PBEsol gives boron trisulfide (space group Cmc21) (+1% axial strain in the [100] direction) a lowest optical phonon frequency at Γ (imaginary shown as negative) of 153.5 cm-1, an average high-frequency dielectric constant of 7.503 and a long-wavelength refractive index n_∞ averaged over polarisation directions of 2.739.
MACE-MPA-0 (machine-learned potential) gives AsInO3 (space group Pna21) a lowest optical phonon frequency at Γ (imaginary shown as negative) of 66.62 cm-1.
HSE06 predicts that Mg2Cd3S3Se2 (space group R3m) (+1.5% (0001) biaxial strain) has a lowest optical phonon frequency at Γ (imaginary shown as negative) of 29.88 cm-1.
r2SCAN gives manganese fluorotitanate (space group Fm-3m) ([111] axis strained by +2%, remaining dimensions unchanged) a lowest optical phonon frequency at Γ (imaginary shown as negative) of 24.10 cm-1.
PBEsol gives Ca3AlGa2Si2NbO14 (space group C2) (-0.5% axial strain in the [100] direction) a lowest optical phonon frequency at Γ (imaginary shown as negative) of 51.46 cm-1, an average high-frequency dielectric constant of 3.569 and a long-wavelength refractive index n_∞ averaged over polarisation directions of 1.889.
HSE06 gives V5Os (space group Cmmm) a lowest optical phonon frequency at Γ (imaginary shown as negative) of 188.6 cm-1.
PET-MAD-S 1.6 (machine-learned potential) gives AgHg2Ga (space group R3m) a lowest optical phonon frequency at Γ (imaginary shown as negative) of 30.72 cm-1.
MACE-MPA-0 (machine-learned potential) gives NaSrCaInBr6 (space group R3) a lowest optical phonon frequency at Γ (imaginary shown as negative) of 39.21 cm-1.
Stillinger-Weber (force field) gives Cd3HgS2Te2 (space group P3m1) a lowest optical phonon frequency at Γ (imaginary shown as negative) of 36.47 cm-1.
r2SCAN predicts that Cu2TlAlTe4 (space group I-42m) has a lowest optical phonon frequency at Γ (imaginary shown as negative) of 44.20 cm-1, a mean phonon thermal conductivity κ_ph at a temperature of 300 K of 5.406 W/mK, a κ_L perpendicular to c at 300 K of 5.771 W/mK, a c-axis lattice thermal conductivity at 300 K of 4.675 W/mK and a κ_l,avg (300 K, no isotope scattering) of 5.467 W/mK.
PET-OMat-S (machine-learned potential) gives ordered Ga0.5Al0.5N (space group I-42d) (-1.5% (001) biaxial strain) a lowest optical phonon frequency at Γ (imaginary shown as negative) of 210.1 cm-1, a mean phonon thermal conductivity κ_ph at a temperature of 300 K of 90.35 W/mK, a κ_L perpendicular to c at 300 K of 87.02 W/mK, a c-axis lattice thermal conductivity at 300 K of 97.00 W/mK and a κ_l,avg (300 K, no isotope scattering) of 95.14 W/mK.
PBEsol gives BaNiSi2 (space group R3m) a lowest optical phonon frequency at Γ (imaginary shown as negative) of 103.7 cm-1, an ab-plane electron-phonon resistivity at 300 K of 29.63 μΩ-cm, a c-axis ρ_e-ph at 300 K of 86.42 μΩ-cm, a total EPC strength λ of 0.419 and an electronic MFP λ_e (T = 300 K) of 6.044 nm.
r2SCAN gives WCu3 (space group Pm-3m) a lowest optical phonon frequency at Γ (imaginary shown as negative) of 123.2 cm-1.
r2SCAN predicts that monoclinic disilver carbonate (+1.5% biaxial (010) strain at constant perpendicular cell length) has a lowest optical phonon frequency at Γ (imaginary shown as negative) of 12.28 cm-1.
PBEsol gives BaIrSiO6 (space group P312) ([11-20] axis strained by +2%, remaining dimensions unchanged) (remark: doubtful) a lowest optical phonon frequency at Γ (imaginary shown as negative) of 79.08 cm-1.
LDA predicts that boron monophosphide (space group P-6m2) (-3% axial strain in the [1-100] direction) has a lowest optical phonon frequency at Γ (imaginary shown as negative) of 40.14 cm-1.
MACE-MPA-0 (machine-learned potential) gives Co3Ge2Se2 (space group R-3m) a lowest optical phonon frequency at Γ (imaginary shown as negative) of -93.98 cm-1.
r2SCAN gives HgGaS2 (space group I4/mcm) a lowest optical phonon frequency at Γ (imaginary shown as negative) of -189.3 cm-1.
PET-MAD-S 1.6+D3(BJ) (machine-learned potential) predicts that InAl3Sb2As2 (space group Cm) (+0.8% (010) biaxial strain) has a lowest optical phonon frequency at Γ (imaginary shown as negative) of 41.84 cm-1.
PBEsol predicts that FeCo3Ni2 (space group P2/m) has a lowest optical phonon frequency at Γ (imaginary shown as negative) of 124.0 cm-1.
HSE06 predicts that V5Pd (space group Cmmm) (external pressure of 3 GPa) has a lowest optical phonon frequency at Γ (imaginary shown as negative) of 154.1 cm-1.
HSE06 gives Mg2Cd5STe6 (space group R3m) a lowest optical phonon frequency at Γ (imaginary shown as negative) of 17.77 cm-1.
r2SCAN predicts that Al3PAs2 (space group P63mc) has a lowest optical phonon frequency at Γ (imaginary shown as negative) of 48.72 cm-1, a mean phonon thermal conductivity κ_ph at a temperature of 300 K of 55.40 W/mK, a κ_L perpendicular to c at 300 K of 63.82 W/mK, a c-axis lattice thermal conductivity at 300 K of 38.57 W/mK and a κ_l,avg (300 K, no isotope scattering) of 55.40 W/mK.
rVV10 predicts that PbBrI (space group R-3m) (external pressure of 3 GPa) has a lowest optical phonon frequency at Γ (imaginary shown as negative) of 29.38 cm-1.
SevenNet-l3i5 (machine-learned potential) gives CaAgTe2 (space group P4/mmm) a lowest optical phonon frequency at Γ (imaginary shown as negative) of -25.78 cm-1.
SevenNet-0 (machine-learned potential) predicts that K5H4F (space group R-3m) (+1.2% shear strain between [0001] and [11-20]) has a lowest optical phonon frequency at Γ (imaginary shown as negative) of 46.56 cm-1.
PBEsol predicts that YSc3Al4Pb4 (space group Cm) (at the lattice parameters of YSc3Al4Ge4) has a lowest optical phonon frequency at Γ (imaginary shown as negative) of 64.01 cm-1.
PBEsol predicts that LuSe2 (space group C2/m) has a lowest optical phonon frequency at Γ (imaginary shown as negative) of 52.06 cm-1, an average high-frequency dielectric constant of 9.548 and a long-wavelength refractive index n_∞ averaged over polarisation directions of 3.090.
r²SCAN+D3(BJ) gives ZrSn2S4Se2 (space group Cm) (+1.5% (010) biaxial strain) a lowest optical phonon frequency at Γ (imaginary shown as negative) of 40.79 cm-1.
PBEsol gives GaB2Sb3 (space group P3m1) a lowest optical phonon frequency at Γ (imaginary shown as negative) of 48.57 cm-1, a mean phonon thermal conductivity κ_ph at a temperature of 300 K of 28.88 W/mK, a κ_L perpendicular to c at 300 K of 34.74 W/mK, a c-axis lattice thermal conductivity at 300 K of 17.15 W/mK and a κ_l,avg (300 K, no isotope scattering) of 30.13 W/mK.
PBEsol predicts that LaYCu2Al6 (space group Amm2) (at the lattice parameters of LaYCu2In6) has a lowest optical phonon frequency at Γ (imaginary shown as negative) of 56.23 cm-1.
PBEsol predicts that BGa3Al4N8 (space group P3m1) has a lowest optical phonon frequency at Γ (imaginary shown as negative) of 68.96 cm-1, an average high-frequency dielectric constant of 5.118, a long-wavelength refractive index n_∞ averaged over polarisation directions of 2.262 and an optical anisotropy Δn (n_e − n_o) of 0.005.